* Mg6 O8 Ti1 (space group Fm3̄m, #225), missing oxygen atom (v(O)), at (0.23, 0, 0) on a 24e lattice site: r2SCAN with HSE06 band edges (remark: further charges may be stable) no. of unpaired e⁻ (charge +2) 0.00, no. of unpaired e⁻ (charge +1) 1, no. of unpaired e⁻ (charge 0) 0.00
* Br1 Cu1 Hg1 Se1 (space group Pmma, #51), missing mercury atom (v(Hg)), 2f position, fractional coordinates 0.25, 0.5, 0.72: r2SCAN+rVV10 with HSE06 band edges (remark: further charges may be stable) no. of unpaired e⁻ (charge 0) 0.00, no. of unpaired e⁻ (charge -1) 1, no. of unpaired e⁻ (charge -2) 0.00
* Hg1 Mg2 Se4 Zn1 (space group I4̄2m, #121), substitutional lithium impurity at the mercury site (Li(Hg)): r2SCAN+rVV10 with HSE06 band edges (remark: further charges may be stable) no. of unpaired e⁻ (charge 0) 1, no. of unpaired e⁻ (charge -1) 0.00
* LiCaYBr6 (space group P-31c), Ca on Y's site: r2SCAN+rVV10 with HSE06 band edges (remark: further charges may be stable) no. of unpaired e⁻ (charge 0) 1, no. of unpaired e⁻ (charge -1) 0.00
* Ca2 Ge3 O8 (space group C2/m, #12), calcium self-interstitial (Caᵢ): r2SCAN with HSE06 band edges (remark: further charges may be stable) no. of unpaired e⁻ (charge +2) 0.00, no. of unpaired e⁻ (charge +1) 1
* Pt1 Se1 Sn1 (space group Pca2₁, #29), substitutional nitrogen impurity at the selenium site (N(Se)): r2SCAN with HSE06 band edges no. of unpaired e⁻ (charge 0) 1, no. of unpaired e⁻ (charge -1) 0.00
* MgBe2S3 (space group Cc), Ni on Mg's site: r2SCAN with HSE06 band edges no. of unpaired e⁻ (charge +1) 3, no. of unpaired e⁻ (charge 0) 2, no. of unpaired e⁻ (charge -1) 1
* M-YTaO4 (space group C2/c), Cl on O's site, site 8f at 0.16 0.29 0.66: r2SCAN with HSE06 band edges (remark: further charges may be stable) no. of unpaired e⁻ (charge +1) 0.00, no. of unpaired e⁻ (charge 0) 1, no. of unpaired e⁻ (charge -1) 0.00
* O4 Pb3 (space group P4₂/mbc, #135), missing lead atom (v(Pb)), 8h position, fractional coordinates 0.15, 0.16, 0: r2SCAN with HSE06 band edges no. of unpaired e⁻ (charge +1) 1, no. of unpaired e⁻ (charge 0) 0.00, no. of unpaired e⁻ (charge -2) 0.00
* O3 W1 (space group P4̄2₁m, #113), substitutional tantalum impurity at the tungsten site (Ta(W)): r2SCAN with HSE06 band edges (remark: The perfect crystal gains by a distortion that a defect or a carrier set off in another calculation, so it is probably unstable at 0 K, and these numbers are for the undistorted form) no. of unpaired e⁻ (charge +2) 1, no. of unpaired e⁻ (charge +1) 0.00, no. of unpaired e⁻ (charge -1) 0.00
* Ga1 Mg1 O4 Sc1 (space group Imma, #74), missing oxygen atom (v(O)), 8h position, fractional coordinates 0, 0.01, 0.25: r2SCAN with HSE06 band edges (remark: further charges may be stable) no. of unpaired e⁻ (charge +2) 0.00, no. of unpaired e⁻ (charge +1) 1, no. of unpaired e⁻ (charge 0) 0.00
* monoclinic LaTaO₄ (space group P2₁/c, #14), tantalum on the lanthanum site (Ta(La)): r2SCAN with HSE06 band edges (remark: further charges may be stable) no. of unpaired e⁻ (charge +2) 0.00, no. of unpaired e⁻ (charge +1) 1
* příbramite (CuSbSe₂) (space group Pnma, #62), antimony on the selenium site (Sb(Se)), 4c position, (x, y, z) = (0.12, 0.25, 0.32): r2SCAN+rVV10 with HSE06 band edges no. of unpaired e⁻ (charge 0) 1, no. of unpaired e⁻ (charge -1) 0.00
* Hg1 Te3 Zn2 (space group Cc, #9), tellurium self-interstitial (Teᵢ): r2SCAN+rVV10 with HSE06 band edges no. of unpaired e⁻ (charge +2) 0.00, no. of unpaired e⁻ (charge +1) 1, no. of unpaired e⁻ (charge 0) 0.00
* Sr2CrN3 (space group P-1), N vacancy, site 2i at 0.4 0.84 0.91: r2SCAN with HSE06 band edges no. of unpaired e⁻ (charge +1) 0.00, no. of unpaired e⁻ (charge 0) 1
* Sr2Hf3O8 (space group C2/m), Sr vacancy: r2SCAN with HSE06 band edges no. of unpaired e⁻ (charge +3) 1, no. of unpaired e⁻ (charge +2) 0.00, no. of unpaired e⁻ (charge -1) 1, no. of unpaired e⁻ (charge -2) 0.00
* alpha-Bi₂O₂(SeO₃), lithium interstitial (Liᵢ): r2SCAN+rVV10 with HSE06 band edges (remark: further charges may be stable) no. of unpaired e⁻ (charge +1) 0.00, no. of unpaired e⁻ (charge 0) 1
* La2 Mg1 Ni1 O6 (space group R3̄, #148), substitutional lithium impurity at the magnesium site (Li(Mg)): r2SCAN with HSE06 band edges no. of unpaired e⁻ (charge +1) 0.00, no. of unpaired e⁻ (charge 0) 1, no. of unpaired e⁻ (charge -1) 0.00
* Pt2 Se3 Tl1 (space group P3̄m1, #164), substitutional iodine impurity at the selenium site (I(Se)): r2SCAN with HSE06 band edges (remark: further charges may be stable) no. of unpaired e⁻ (charge +1) 0.00, no. of unpaired e⁻ (charge 0) 1
* κ-Al₂O₃, substitutional carbon impurity at the oxygen site (C(O)), Wyckoff site 4a, x = 0.02, y = 0.82, z = 0.13: r2SCAN with HSE06 band edges no. of unpaired e⁻ (charge -2) 0.00
* Ag1 Au1 Se3 Te1 (space group P2₁/m, #11), substitutional nitrogen impurity at the selenium site (N(Se)), at (0.4, 0.25, 0.35) on a 2e lattice site: r2SCAN+rVV10 with HSE06 band edges no. of unpaired e⁻ (charge 0) 1, no. of unpaired e⁻ (charge -1) 0.00
* Mo1 Te2 (space group P6̄m2, #187), substitutional iodine impurity at the tellurium site (I(Te)), Wyckoff site 2h, x = 1/3, y = 2/3, z = 0.08: r2SCAN+rVV10 with HSE06 band edges no. of unpaired e⁻ (charge +1) 0.00, no. of unpaired e⁻ (charge 0) 1, no. of unpaired e⁻ (charge -1) 2
* Lu4 O12 Zr3 (space group P1, #1), lutetium self-interstitial (Luᵢ): r2SCAN with HSE06 band edges (remark: further charges may be stable) no. of unpaired e⁻ (charge +3) 0.00, no. of unpaired e⁻ (charge +2) 1, no. of unpaired e⁻ (charge +1) 2, no. of unpaired e⁻ (charge 0) 1, no. of unpaired e⁻ (charge -1) 0.00, no. of unpaired e⁻ (charge -3) 0.00
* Al2S3 (space group I41/amd), Be on Al's site, site 8e at 0 0.25 0.2: r2SCAN with HSE06 band edges (remark: further charges may be stable) no. of unpaired e⁻ (charge 0) 1, no. of unpaired e⁻ (charge -1) 0.00